Computed values

hexagonal Sc3InO (P6_3/mmc) / r²SCAN+rVV10 / r2SCAN+rVV10 work of adhesion W_ad with Mg(0001) 2.00 J m-2 / W_ad/W_coh with Mg(0001) (r²SCAN+rVV10) 1.41